DFT results

crystal & symmetry & functional & remark & formation energy [eV/atom] \\
\hline
AlTaCN & P3m1, no. 156 & LAK & doubtful: it includes the strain energy of another functional's geometry & -0.62 \\